First-principles data

Rb2MnBr3Cl (space group Ama2) | r2SCAN+U+rVV10 | E_above_hull: 43 meV/atom | theoretical density: 3.45 g/cm³
Li4ZnReO6 (space group C2) | r2SCAN shifted to the HSE06 gap | n_∞: 2.46 | electronic part of the relative permittivity (ε_el): 6.03 | Δn(λ → ∞): 0.699 | Δn(589 nm): 2.099 | optical absorption edge at 1 μm⁻¹ (direct transitions only): 1.66 eV | calculated onset–gap separation (E_onset − E_gap): 0.04 eV
Ca4BiNTe(101) (space group Cmcm), top layer Ca4BiNTe, then Ca4BiNTe, from the bulk band edges | HSE06 | VBM depth below vacuum: 3.7 eV
RbSmO2 (space group R-3m), Zr(Sm) defect, at the defect's most favorable μ limit | r2SCAN with HSE06 band edges (remark: further charges may be stable) | E_form (E_F at midgap): -0.79 eV
Y2Co(SO4)2(TeO3)2 (space group P-1) | r2SCAN+U | Y-site V_zz: -5.83 ×10²¹ V/m² | quadrupole asymmetry parameter for yttrium: 0.47 | Co-site V_zz: 10.5 ×10²¹ V/m² | quadrupole asymmetry parameter for cobalt: 0.44 | size of the Co NMR quadrupolar coupling C_Q: 107 MHz | highest zero-field quadrupole resonance frequency of the Co nuclei: 22.4 MHz
Sc2O3 glass, C(i) defect, average over sites | r2SCAN (remark: the same calculation in HSE06 failed its lab check; a learned potential made the glass) | (-2/-3) thermodynamic transition level above the valence band edge: 3.60 eV | (-3/-4) thermodynamic transition level above the valence band edge: 2.94 eV | (+4/+2) thermodynamic transition level above the valence band edge: 2.10 eV | (+2/0) thermodynamic transition level above the valence band edge: 2.72 eV | (+1/-1) thermodynamic transition level above the valence band edge: 2.63 eV | (0/-2) thermodynamic transition level above the valence band edge: 2.80 eV
MoAs2(110) (space group C2/m), 6.1 Å thick film | PBEsol | vacuum work function: 4.8 eV
KGeTaS5 (space group P-1) | r2SCAN | E_above_hull: 0.0 meV/atom | E_coh: 4.42 eV/atom | theoretical density: 3.71 g/cm³ | ΔE_f with SOC: -0.988 eV/atom
Sr3Ga2Al4 (space group C2/m) | r2SCAN | unscreened Drude plasma energy: 2.54 eV | minimum unscreened plasma energy over polarizations: 2.02 eV | lowest bulk plasmon energy: 11.99 eV | total solar absorptance of an opaque surface: 45 % | daylight transmittance of a 10 nm film: 17 % | energy width ΔE of the hyperbolic window: 0.00 eV
C15H16ClNO2S (space group P-1) | r2SCAN+rVV10 | electron effective mass along an axis tilted 28 degrees from [10−1]: 2.5 m_0 | electron effective mass along an axis tilted 18 degrees from [111]: 3.8 m_0 | effective electron mass along a direction 8° from [010]: 6.3 m_0
RaB2H6 (space group R3m) | r2SCAN+rVV10 | area-normalized exfoliation energy: 15.8 meV/Å² | E_exf: 39 meV/atom | depth of the monolayer valence band maximum below the vacuum level: 6.45 eV | monolayer electron affinity χ: 1.73 eV
LiBaSb (space group P6_3/mmc), holes | HSE06 + spin-orbit coupling | Seebeck coefficient α for a doping density of 1e+18/cm³ at 300 K: 388 uV/K | Seebeck coefficient α for a doping density of 1e+19/cm³ at 300 K: 204 uV/K | Seebeck coefficient α for a doping density of 1e+20/cm³ at 300 K: 68 uV/K
γ′-Ni3Al (space group Pm-3m), -1% uniaxial strain along [001] | EAM (force field) | lowest Γ-point phonon frequency excluding acoustic modes (imaginary reported as negative): 215.2 1/cm
Na4BaSb2 (space group R-3m) | r2SCAN+rVV10 | electron effective mass m*: 0.38 m_0
Lu2ZrO5 (space group Cmcm), electrons | HSE06 + spin-orbit coupling | Seebeck coefficient α for a doping density of 1e+18/cm³ at 900 K: -556 uV/K | Seebeck coefficient α for a doping density of 1e+19/cm³ at 900 K: -359 uV/K | Seebeck coefficient α for a doping density of 1e+20/cm³ at 900 K: -181 uV/K | Seebeck coefficient α for a doping density of 1e+21/cm³ at 900 K: -94 uV/K
InW3Te3 (space group P6_3/m) | r2SCAN+rVV10 | Te-site V_zz: 17.7 ×10²¹ V/m² | quadrupole asymmetry parameter for tellurium: 0.94
BaYNi2Si2 (space group P4mm) | PBEsol+DMFT | long-time d-shell moment in the paramagnet (maximum over sites): 0.054 μB | instantaneous d-shell moment (maximum over sites): 0.978 μB | m*/m_band: 1.119
Ba4SeTe3 (space group Cmmm), +1.6% (001) biaxial strain | N12 | calculated band gap: 1.6 eV
Al3PSb2 (space group I-4m2), -3% biaxial strain in the (001) plane | HSE06 | calculated band gap: 1.4 eV
Pt2Si2SO5 (space group Cm) | r2SCAN+rVV10 | average distance between S and its 2 nearest neighbours: 2.080 Å | average distance between O and its 2 nearest neighbours: 1.819 Å
Sc8Pt4Cu2ZnCd (space group P2/m) | HSE06 | formation enthalpy: -0.9 eV/atom
Y5In3 (space group P6_3/mcm) | r2SCAN | CIELAB lightness L*: 77 | CIE a*: 4 | yellowness (b*): 12 | C*_ab: 13
YInS3 (space group R-3) | r2SCAN | calculated band gap: 2.2 eV
Rb3YF7 (space group Cm) | r2SCAN | total magnetic moment per atom: 0.1 μB per atom